{"formula": "trigonal TlZnRhI6", "sg": "P312", "xc": "r²SCAN-L", "volume of the conventional unit cell (Z = 1) [Å³]": 341.0}